titanium silver nitride (Ti3AgN) (Cmcm, orthorhombic) / r2SCAN meta-GGA / total magnetic moment: 0.00 μB/formula unit